{"compound": "diruthenium phosphide (100)", "space_group": "No. 62", "system": "top layer Ru, then Ru", "method": "r2SCAN meta-GGA", "E_vac − EF [eV]": 4.60}